Simulation summary

r2SCAN+D3(BJ) run on KOsOBr4 (C2/m, No. 12) finished: cell volume V = 352.9 Å³, number of formula units Z = 2
r2SCAN+U run on GaTiO3 (Pbca, No. 61) finished: unit cell volume = 478.4 Å³, number of formula units Z = 8
r2SCAN run on Sc2NS (P63/mmc) finished: unit cell volume (Z = 2) = 114.8 Å³
r2SCAN+D3(BJ)-ATM run on Al3Mo2Cu (P4/mmm) finished: conventional cell volume (6 atoms) = 87.83 Å³